Within r²SCAN, against HSE06's band edges, a chromium-for-aluminum substitution in tetragonal ordered Al2CSe0.5S0.5 (I-4, No. 82) is found to have a donor ionisation energy (E_C − E_D) of 0.82 eV, an acceptor level above the VBM of 2.26 eV and a distance of the deepest charge transition level from the closer band edge of 0.82 eV.

trigonal ordered W0.5Mo0.5Se0.5S1.5 (P3m1, No. 156) was studied in r²SCAN+rVV10, where its formation energy equals -0.87 eV per atom.

Within r2SCAN meta-GGA, orthorhombic LaMg2Pt intermetallic (Cmcm, No. 63) is found to have an absorptive part of the interband relative permittivity at 3 eV of 9.1 and an absorptive part of the interband relative permittivity at 5 eV of 5.6.

tetragonal PtCu2 intermetallic (I4_1/amd, No. 141) was studied in r2SCAN meta-GGA (remark: metallic, and in good metals electrons carry most of the heat), where its bulk modulus divided by modulus of rigidity equals 3.25, its longitudinal acoustic velocity equals 4.48 km/s, its v_t equals 2.09 km/s, its average speed of sound equals 2.36 km/s, its Debye temperature equals 299 K and its lower limit of lattice thermal conductivity equals 0.88 W m⁻¹ K⁻¹.

Within CHGNet 0.3.0 (machine-learned potential), orthorhombic CoNiFeCu intermetallic (Pmm2, No. 25) ((001) in-plane biaxial strain of +3%) is found to have a volume of 11.6 Å3/atom.

Within r²SCAN with HSE06 band edges, an AgCo gate on a-Al2O3 (remark: a learned potential made the glass; doubtful) is found to have a hole Schottky barrier of 4.285 eV.

Within r2SCAN meta-GGA, trigonal RhIr intermetallic (P-3m1, No. 164) is found to have a mass per unit volume of 17.48 g/cm³, an average nearest-neighbor distance of 2.692 angstrom, an a-axis length of 2.719 angstrom, a c-axis length of 8.761 angstrom and a ⟨d_NN⟩ (Ir site, 12-fold coordination) of 2.707 angstrom.

Within r²SCAN+U shifted to the HSE06 gap, orthorhombic rubidium iron chromium oxide (RbFeCr2O8) (Pnma, No. 62) is found to have a zero-frequency electronic refractive index of 2.13, an electronic contribution to the dielectric constant of 4.56, a refractive index at a wavelength of 589 nm of 2.26, a zero-frequency electronic birefringence Δn(0) of 0.016, a birefringence Δn at 589 nm of 0.035 and a V_d of 11.